First-principles data

When the La-Ru-Sn compound La3RuSn (space group Pm) is calculated with r2SCAN, the intraband plasma frequency is 1.65 eV, the root-mean-square Fermi velocity is 2.21 ×10⁵ m/s, the bulk resistivity × electron mean free path is 43.2 ×10⁻¹⁶ Ω m², the minimum plasma frequency is 1.45 eV, the largest intraband plasma frequency is 1.76 eV and the resistivity–mean free path product along the best axis is 37.9 ×10⁻¹⁶ Ω m². We ran r2SCAN with HSE06 band edges on a beryllium-for-aluminum substitution in rocksalt AlN (remark: further charges may be stable) and found that its trap level E_t − E_v (−/0) is 0.31 eV and its trap depth E_c − E_t (−/0) is 5.75 eV. When the (111) surface of cobalt silicide Co3Si (space group Pm-3m) (t_film = 11.9 Å) is calculated with r2SCAN, the surface energy per unit area is 1.86 J m-2. When the (10-2) surface of thallium indium selenide Tl2In2Se3 (space group P21/c) is calculated with r2SCAN+rVV10, the surface energy per unit area is 0.50 J m-2. We ran r2SCAN+rVV10 on the rhodium zirconium telluride Rh2ZrTe3 (space group P21/m) and found that its Fermi-level density of states g(E_F) in the presence of SOC is 0.69 per eV per atom. We ran LDA on the Nb-Al compound Nb4Al3 (space group I4/mmm) ((001) biaxial strain, ε = +3%) and found that its computed band gap is 0.00 eV. When the Pt-Cu compound Pt5Cu (space group I4/mmm) is calculated with r2SCAN, the net spin moment is 0.00 μ_B/atom. When paraelectric SbSI (space group Pnma) is calculated with vdW-DF-cx, the C33 is 33.7 GPa and the C44 is 26.0 GPa. When the strontium thorium niobium oxide SrThNb2O8 (space group I-4) is calculated with r2SCAN, the m_h* (ab plane) is 3.1 m_0 and the hole effective mass along the c axis is 4.4 m_0. When Ba2SmUO6 (space group I4/m) is calculated with r2SCAN+U, the M_tot (excl. 4f) is 0.00 μB per formula unit. We ran r2SCAN on GeRuS (space group Pmn21) (at 600 K) and found that its force from third-order IFCs as % of that from second-order IFCs at classical thermal displacements is 17, its percentage share of four-phonon interactions in the scattering of heat-conducting phonons is 6 and its Wigner coherence term as a percentage of total κ_L is 1. When conduction electrons in aluminum sulfide Al2S3 (space group I41/amd) is calculated with r2SCAN + SOC, the S (900 K, doping 1e+18 cm⁻³) is -596 μV K⁻¹, the S (900 K, doping 1e+19 cm⁻³) is -400 μV K⁻¹, the S (900 K, doping 1e+20 cm⁻³) is -216 μV K⁻¹ and the S (900 K, doping 1e+21 cm⁻³) is -74 μV K⁻¹. When the Hf-Al compound Hf2Al (space group P-62m) (in the Ti2Al lattice) is calculated with PET-MAD-S 1.6 (machine-learned potential) (remark: without LO-TO splitting), the highest optical phonon frequency at Γ is 403 cm-1. We ran r2SCAN+rVV10 on the scandium telluride Sc2Te3 (space group Immm) (T = 600 K) and found that its force from third-order IFCs as % of that from second-order IFCs at classical thermal displacements is 27, its percentage share of four-phonon interactions in the scattering of heat-conducting phonons is 16 and its Wigner coherence term as a percentage of total κ_L is 6. When the barium vacancy in Ba2MgB6O12 (space group R-3) is calculated with r2SCAN with HSE06 band edges, the number of unpaired electrons (q = -1) is 1 and the number of unpaired electrons (q = -2) is 0.00. We ran r2SCAN on the barium calcium fluoride BaCa2F6 (space group C2/m) (T = 300 K) and found that its force from third-order IFCs as % of that from second-order IFCs at classical thermal displacements is 23, its percentage share of four-phonon interactions in the scattering of heat-conducting phonons is 27 and its Wigner coherence term as a percentage of total κ_L is 21.